DFT results

MgSb2O4 (P42/mbc, no. 135), Li at the Mg position | r2SCAN with HSE06 band edges (remark: further charges may be stable) | (1−/0) CTL above the VBM 0.77 eV | (1−/0) CTL below the CBM 2.65 eV
chalcopyrite magnesium silicon arsenide, As monovacancy | DFT-HSE06 | (2+/3+) CTL above the VBM 0.15 eV | (2+/3+) CTL below the CBM 1.65 eV | (1+/2+) CTL above the VBM 0.18 eV | (1+/2+) CTL below the CBM 1.63 eV | (0/1+) CTL above the VBM 0.73 eV | (0/1+) CTL below the CBM 1.08 eV
Bi4Ti3O12 (Pc), Cl on O's site, site 2a at 0.22 0.3 0.19 | r2SCAN with HSE06 band edges (remark: further charges may be stable) | (0/1+) CTL above the VBM 3.27 eV
rocksalt magnesium sulfide, S interstitial | DD-RSH-CAM | (1+/2+) CTL above the VBM 0.79 eV | (1+/2+) CTL below the CBM 3.67 eV | (0/1+) CTL above the VBM 1.10 eV | (0/1+) CTL below the CBM 3.35 eV
CaSc2O4 (calcium scandate) (Cmcm, no. 63), Li at the Ca position | DD-RSH-CAM (remark: further charges may be stable) | (1−/1+) CTL above the VBM 1.66 eV | (1−/1+) CTL below the CBM 4.25 eV
La6WO12 (R-3, no. 148), W interstitial | DFT-HSE06 (remark: further charges may be stable) | (2+/3+) CTL above the VBM 3.22 eV | (2+/3+) CTL below the CBM 1.35 eV | (1+/2+) CTL above the VBM 3.80 eV | (1+/2+) CTL below the CBM 0.77 eV | (0/1+) CTL above the VBM 4.18 eV
pucherite (bismuth vanadate), Pb at the Bi position | r2SCAN with HSE06 band edges | (1−/1+) CTL above the VBM 0.95 eV | (1−/1+) CTL below the CBM 2.79 eV
normal spinel magnesium indium sulfide, Mg monovacancy | DFT-HSE06 | (2−/2+) CTL above the VBM 1.20 eV | (2−/2+) CTL below the CBM 1.55 eV
double perovskite Ba2TmNbO6, F at the O position | DFT-HSE06 (remark: further charges may be stable; 4f levels left out) | (0/1+) CTL above the VBM 4.20 eV | (0/1+) CTL below the CBM 0.30 eV
AgCuHgSiS4 (I-4, no. 82), Hg-on-Ag antisite defect | DFT-HSE06 | (0/1+) CTL above the VBM 1.45 eV | (0/1+) CTL below the CBM 0.01 eV
Zn2GaPN4 (I-4, no. 82), Ga interstitial | r2SCAN with HSE06 band edges | (0/1+) CTL above the VBM 3.37 eV | (0/1+) CTL below the CBM 0.52 eV
hexagonal-diamond germanium, substitutional Sb impurity | r2SCAN with HSE06 band edges (remark: further charges may be stable) | (0/1+) CTL above the VBM 0.38 eV | (0/1+) CTL below the CBM 0.01 eV [expt.: Ge (Fd-3m): defect level below the conduction band 9.6 meV (for Sb, donor ground state)]
double perovskite strontium magnesium molybdate (I4/m, no. 87), Mg monovacancy | DFT-HSE06 (remark: further charges may be stable) | (2+/4+) CTL above the VBM 1.27 eV | (2+/4+) CTL below the CBM 2.27 eV | (2−/2+) CTL below the CBM 2.12 eV
a-ZrSiO4, Nb at the Zr position, mean across sites | DFT-r2SCAN (remark: the same calculation in HSE06 failed its lab check; a learned potential made the glass) | (0/1+) CTL above the VBM 3.04 eV | (1−/0) CTL above the VBM 3.80 eV
HoCuS2 (Pnma), interstitial Ho | DFT-HSE06 (remark: 4f levels left out) | (2+/3+) CTL above the VBM 1.59 eV | (2+/3+) CTL below the CBM 1.04 eV | (1+/2+) CTL above the VBM 2.01 eV | (1+/2+) CTL below the CBM 0.62 eV
ThNF (thorium nitride fluoride) (R-3m, no. 166), N interstitial | r2SCAN with HSE06 band edges | (0/1+) CTL above the VBM 0.92 eV | (0/1+) CTL below the CBM 2.36 eV | (1−/0) CTL above the VBM 1.01 eV | (1−/0) CTL below the CBM 2.28 eV